Simulation summary

## YCa$_{4}$Se$_{5}$ (I4/m)
r2SCAN+rVV10 results
stiffness coefficient c$_{11}$: 131 GPa
stiffness coefficient c$_{12}$: 29.8 GPa
stiffness coefficient c$_{13}$: 18.5 GPa
stiffness coefficient c$_{33}$: 146 GPa
stiffness coefficient c$_{44}$: 29.9 GPa
stiffness coefficient c$_{66}$: 41.6 GPa

## Ga$_{4}$Au$_{3}$NiY$_{2}$ (P$\bar{4}$m2)
r²SCAN results
stiffness coefficient c$_{11}$: 148 GPa
stiffness coefficient c$_{12}$: 78.3 GPa
stiffness coefficient c$_{13}$: 104 GPa
stiffness coefficient c$_{33}$: 155 GPa
stiffness coefficient c$_{44}$: 37.1 GPa
stiffness coefficient c$_{66}$: 31.8 GPa

## CsNi(SCN)3 (P21/c)
r²SCAN results
stiffness coefficient c$_{46}$: 1.3 GPa

## SrYRh6B4 (Pmmm)
r²SCAN results
stiffness coefficient c$_{22}$: 357 GPa
stiffness coefficient c$_{23}$: 130 GPa
stiffness coefficient c$_{33}$: 356 GPa

## Nd<sub>8</sub>CoGa<sub>3</sub> (P6<sub>3</sub>mc)
r²SCAN results
stiffness coefficient c$_{11}$: 71.5 GPa
stiffness coefficient c$_{12}$: 49.2 GPa
stiffness coefficient c$_{13}$: 36.9 GPa
stiffness coefficient c$_{33}$: 48.0 GPa
stiffness coefficient c$_{44}$: 32.2 GPa

## U$_{3}$MnK$_{2}$O$_{11}$ (R$\bar{3}$c)
r2SCAN+U results
stiffness coefficient c$_{11}$: 204 GPa
stiffness coefficient c$_{12}$: 120 GPa
stiffness coefficient c$_{13}$: 52.0 GPa
stiffness coefficient c$_{33}$: 128 GPa
stiffness coefficient c$_{44}$: 42.3 GPa
stiffness coefficient c$_{14}$: -1.1 GPa

## Ga$_{2}$MgSiAs$_{4}$ (I$\bar{4}$2m)
r²SCAN results
stiffness coefficient c$_{11}$: 108 GPa
stiffness coefficient c$_{12}$: 48.8 GPa
stiffness coefficient c$_{13}$: 52.1 GPa
stiffness coefficient c$_{33}$: 98.4 GPa
stiffness coefficient c$_{44}$: 51.9 GPa
stiffness coefficient c$_{66}$: 48.5 GPa

## ZrSc$_{2}$CaO$_{6}$ (R3)
r²SCAN results
stiffness coefficient c$_{11}$: 299 GPa
stiffness coefficient c$_{12}$: 145 GPa
stiffness coefficient c$_{13}$: 97.1 GPa
stiffness coefficient c$_{33}$: 220 GPa
stiffness coefficient c$_{44}$: 74.3 GPa
stiffness coefficient c$_{14}$: 10.0 GPa

## In$_{2}$TaTi$_{3}$ (P4/mmm)
r²SCAN results
stiffness coefficient c$_{11}$: 156 GPa
stiffness coefficient c$_{12}$: 107 GPa
stiffness coefficient c$_{13}$: 85.9 GPa
stiffness coefficient c$_{33}$: 138 GPa
stiffness coefficient c$_{44}$: 90.4 GPa
stiffness coefficient c$_{66}$: 75.8 GPa

## Ca$_{3}$La$_{3}$B$_{5}$O$_{15}$ (P6$_{3}$mc)
r²SCAN results
stiffness coefficient c$_{11}$: 221 GPa
stiffness coefficient c$_{12}$: 88.6 GPa
stiffness coefficient c$_{13}$: 70.9 GPa
stiffness coefficient c$_{33}$: 192 GPa
stiffness coefficient c$_{44}$: 52.8 GPa

## AlNb$_{5}$P$_{2}$ (I4/mcm)
r²SCAN results
stiffness coefficient c$_{11}$: 336 GPa
stiffness coefficient c$_{12}$: 123 GPa
stiffness coefficient c$_{13}$: 111 GPa
stiffness coefficient c$_{33}$: 352 GPa
stiffness coefficient c$_{44}$: 120 GPa
stiffness coefficient c$_{66}$: 111 GPa

## ReO3F (P2/c)
r2SCAN+rVV10 results
stiffness coefficient c$_{46}$: 8.9 GPa